Computed values

Q: What does PBEsol give for LiCa2NSe (P4/mmm)?
A: The bulk modulus is 64 GPa.

Q: What does r2SCAN give for LiAlSi<sub>2</sub>O<sub>6</sub> (C2/c)?
A: The bulk modulus is 147 GPa.
In experiments on LiAlSi2O6 (C2/c), the bulk modulus is 117 GPa (spodumene, Reuss average from single-crystal elastic constants).

Q: What does r2SCAN give for Sr<sub>2</sub>Au<sub>4</sub>Zn<sub>3</sub>Al (P-4m2)?
A: The bulk modulus is 76 GPa.

Q: What does r2SCAN give for BaAu<sub>2</sub>Ga<sub>6</sub> (P4/mmm)?
A: The bulk modulus is 66 GPa.

Task: estimate the r2SCAN result for SrBi<sub>7</sub>Ti<sub>6</sub>O<sub>24</sub> (P1).
Answer: bulk modulus 88 GPa

Q: What does r2SCAN give for La<sub>2</sub>O<sub>2</sub>(O<sub>2</sub>) (C2/m)?
A: The bulk modulus is 127 GPa.

Q: What does r2SCAN give for Ta2PdAl3 (P63/mmc)?
A: The bulk modulus is 181 GPa.

Task: estimate the r2SCAN result for La<sub>3</sub>Ir<sub>2</sub>Si<sub>4</sub> (C2/m).
Answer: bulk modulus 102 GPa

Task: estimate the r2SCAN result for Ga2Si2O7 (P21/c).
Answer: bulk modulus 130 GPa

Q: What does r2SCAN+rVV10 give for NbSeS (P-3m1)?
A: The bulk modulus is 48 GPa.

Task: estimate the r2SCAN result for BaSr<sub>3</sub>Ga (C2/m).
Answer: bulk modulus 16 GPa

Q: What does r2SCAN give for BaRhNbO<sub>6</sub> (C2)?
A: The bulk modulus is 78 GPa.